DFT results

crystal, space group, method, cell volume V [Å³], number of formula units Z
Y4AuZn, P4/mmm, vdW-DF-C09, 149.9, 1